DFT results

At the r2SCAN+U+rVV10 level, Na6FeBr6Cl2 [Fm-3m] shows a volume per atom of 25 A^3/atom.